Q: What does DFT (r2SCAN) give for the (1 0 1) facet of La2IrO5 (I4/m) (outermost layer O, subsurface O and La)?
A: The change in distance of the outermost O atoms from the slab midplane on relaxation is -0.12 angstrom.

Task: estimate the DFT (r2SCAN) result for the (010) surface of α-TiO (C2/m) (ending in TiO over TiO).
Answer: change in distance of the outermost Ti atoms from the slab midplane on relaxation -0.09 angstrom

Q: What does DFT (r2SCAN) give for the (0 1 0) facet of Rb2U2O7 (P21/c) (outermost layer 2 O, subsurface RbUO)?
A: The change in distance of the outermost O atoms from the slab midplane on relaxation is -0.03 angstrom.

Q: What does r2SCAN+U give for the (0 1 0) facet of mullite-type YMn2O5 (outermost layer 2 O, subsurface Y)?
A: The change in distance of the outermost O atoms from the slab midplane on relaxation is -0.04 angstrom.